formula; symmetry; functional; surface energy [J/m2]
(0001)-oriented Sn2O3 surface; #148; r2SCAN+rVV10; 0.13